Computed values

YAg₂Si₂ in I4/mmm, No. 139 by r²SCAN => wavenumber of the lowest-lying optical phonon at the Brillouin zone centre (negative if imaginary) 89.64 1/cm
C₁₁H₁₂N₄S₂ in P1̄, No. 2 by r2SCAN+rVV10 => Bader volume averaged over C sites 9.9 Å^3, Bader volume averaged over H sites 6.3 Å^3, Bader volume averaged over N sites 13.0 Å^3, Bader volume averaged over S sites 26.9 Å^3
IrS₂ in Pnma, No. 62 by HSE06 + spin-orbit coupling => thermopower of the undoped material at 600 K assuming DOS-proportional scattering -417 uV/K
Sr₂Zn₅Sn₃ in Cmm2, No. 35, Ba_Sr (next to 4 Sn and 12 Zn), substitution level 1/6 by r2SCAN+SOC (remark: doubtful: it includes the strain energy of another functional's geometry) => ΔE_sub -0.06 eV
MgBePb₂As₄ in I4̄, No. 82 by PET-OMAD-S (machine-learned potential) => wavenumber of the lowest-lying optical phonon at the Brillouin zone centre (negative if imaginary) 45.90 1/cm
BaSrPd10 in Pmmm by r²SCAN => spectral width of the indefinite-permittivity range 0.00 eV, average interband dielectric loss factor ε″ over the 800–2500 nm band 34
InSn₂Br₅ in I4/mcm, No. 140 by HSE => computed lowest direct bandgap 2.89 eV, computed band gap including spin-orbit coupling 2.75 eV, computed smallest direct gap including spin–orbit coupling (SOC) 2.85 eV
AgSbTe in C2/m by Boltzmann equation in r2SCAN+rVV10 => average phonon broadening relative to mode frequency at 300 K from the BTE with the r2SCAN functional 23.30 %